PtAu₂ in P3̄m1
functional: r2SCAN+SOC
unit-cell volume (Z = 1): 49.74 Å³

Ni7Cu in Fm-3m
functional: HSE06
volume of the conventional unit cell: 355.0 Å³
number of formula units Z: 4

La₂LuScO₆ in R3
functional: SevenNet-l3i5 (machine-learned potential)
unit cell volume (hexagonal axes, 30 atoms): 490.4 Å³

NaZr2N3 in P-3m1
functional: r2SCAN
cell volume: 77.58 Å³
number of atoms in the cell: 6

CaPdGeSi₂ in I4mm
functional: PBEsol
conventional cell volume: 180.6 Å³
number of formula units Z: 2

InSbSe in Pnma
functional: r2SCAN+rVV10
cell volume V (Z = 4): 354.1 Å³

VMnPd6 in P4/mmm
functional: MACE-MPA-0 (machine-learned potential)
unit cell volume (Z = 1): 120.7 Å³

TiW₃Cu₄ in I4mm
functional: PET-MAD-S 1.6 (machine-learned potential)
volume of the conventional unit cell: 224.2 Å³
number of atoms in the cell: 16
volume per atom: 14.01 Å³

Fe₈CoNi₃ in P3̄m1
functional: EAM (force field)
volume of the conventional unit cell: 137.2 Å³
number of atoms in the cell: 12
volume per atom: 11.43 Å³

elpasolite Rb₂NaInF₆
functional: PBEsol
conventional cell volume: 653.5 Å³
number of formula units Z: 4

Hg₂Zn₂S₃Se in Cm
functional: SOGGA11
volume of the conventional unit cell: 404.9 Å³
number of atoms in the cell: 16

CuNbCl₃F₃ in R3
functional: r2SCAN+D4
unit-cell volume (hexagonal axes, 24 atoms): 521.0 Å³
volume per atom: 21.71 Å³